At the r2SCAN+rVV10 level, C7H4BrNO3 [#14] shows a unit cell volume (Z = 4) of 721.3 Å³.

At the r2SCAN level, MgCoGa3 [Pnma] shows a unit cell volume of 317.8 Å³, a number of atoms in the cell of 20 and a volume per atom of 15.89 Å³.